DFT results

formula, symmetry, functional, remark, result
ordered InAs0.2Sb0.8, "R3m, rhombohedral", revTPSS, -, cell volume V (hexagonal axes) 1014 Å³; number of atoms in the cell 30; volume per atom 33.79 Å³
InAlF6, "P312, trigonal", r²SCAN, -, cell volume V 94.24 Å³; number of formula units Z 1; volume per atom 11.78 Å³
HfSnO4, "Cmmm, orthorhombic", PBE, -, cell volume V 153.0 Å³; number of atoms in the cell 12
La2Ni3AlGe4, "P-4m2, tetragonal", r²SCAN, -, cell volume V 176.8 Å³; number of formula units Z 1; volume per atom 17.68 Å³
Ta2RuPt6, C2/m, r²SCAN, -, cell volume V (Z = 2) 278.1 Å³
HfS2, P42/nmc, PET-OMat-S (machine-learned potential), -, cell volume V (Z = 2) 123.7 Å³
c-BP, -, r²SCAN, -, cell volume 93.51 Å³; number of atoms in the cell 8
Li2Ca2AsP, "P-4m2, tetragonal", PET-OMat-S (machine-learned potential), -, unit cell volume 142.3 Å³; number of formula units Z 1
Ru3Co2, P-3m1, PBEsol, -, unit cell volume 122.2 Å³; number of atoms in the cell 10
AuCuAl2Se4, "I-4, tetragonal", r²SCAN, -, unit-cell volume 366.0 Å³; number of formula units Z 2
AgCu3F6, "C2/m, monoclinic", r²SCAN, -, volume of the conventional unit cell 249.6 Å³; number of atoms in the cell 20; volume per atom 12.48 Å³
MgIn5O8, "F-43m, cubic", HSE06, -, unit cell volume 754.6 Å³; number of atoms in the cell 56
NaRuAs, "P4/nmm, tetragonal", r2SCAN+rVV10, -, cell volume V (6 atoms) 112.6 Å³
ordered Ge0.5Si0.5O2, "C2, monoclinic", SevenNet-l3i5 (machine-learned potential), -, volume of the unit cell 392.7 Å³; number of atoms in the cell 24
NaLi2BaYCd2Sb4, "P21/m, monoclinic", r²SCAN, -, cell volume V (22 atoms) 608.3 Å³; volume per atom 27.65 Å³
TaRuB, "Pmma, orthorhombic", r²SCAN, -, volume of the conventional unit cell 217.6 Å³; number of formula units Z 6
Mg7Si8O22(O2), "C2/m, monoclinic", r²SCAN, -, unit-cell volume (Z = 2) 902.5 Å³
PtCu14Au, "Amm2, orthorhombic", r²SCAN, -, volume of the conventional unit cell 390.7 Å³; number of atoms in the cell 32
KYHf2O6, P4/mmm, MACE-MPA-0 (machine-learned potential), -, unit cell volume (10 atoms) 137.1 Å³; volume per atom 13.71 Å³
cubic Na3SbSe4, "I-43m, cubic", LDA, -, unit-cell volume (16 atoms) 389.5 Å³; volume per atom 24.35 Å³
tetragonal BaTiO3, "P4mm, tetragonal", PBEsol+U, doubtful, volume of the unit cell 64.32 Å³; number of formula units Z 1; volume per atom 12.86 Å³
CdZn2S2Te, "Imm2, orthorhombic", PBE, -, volume of the unit cell 299.4 Å³; number of formula units Z 2
CuBe2GaTe4, I-4, r2SCAN+rVV10, -, conventional cell volume 393.6 Å³; number of formula units Z 2
HfTiNb2Si8, P2, rev-vdW-DF2, -, cell volume (12 atoms) 180.3 Å³; volume per atom 15.03 Å³
Y4BiTe3, Pm-3m, PBEsol, -, volume of the conventional unit cell (Z = 1) 229.1 Å³
CdGaPTe, "R3m, rhombohedral", PET-OMAD-S (machine-learned potential), -, "unit cell volume (hexagonal axes, Z = 3) 315.1 Å³"
CsBeAs, "C2/m, monoclinic", PET-MAD-S 1.6 (machine-learned potential), -, unit cell volume (Z = 4) 352.2 Å³
Ba5Cd, "C2/m, monoclinic", PBEsol, -, unit cell volume 602.7 Å³; number of formula units Z 2
ordered Hf0.8Zr0.2Fe, "P4/mmm, tetragonal", MACE-MPA-0 (machine-learned potential), -, volume of the conventional unit cell 155.1 Å³; number of atoms in the cell 10
ε-FeSi-type NiSi, -, PET-OMat-S (machine-learned potential), -, unit-cell volume 91.42 Å³; number of formula units Z 4; volume per atom 11.43 Å³
Sn6Ge, "C2/c, monoclinic", r²SCAN, -, unit cell volume 935.2 Å³; number of formula units Z 4
ordered Ru2Ge0.5Si0.5, "P-6m2, hexagonal", PBE, -, conventional cell volume (6 atoms) 83.04 Å³; volume per atom 13.84 Å³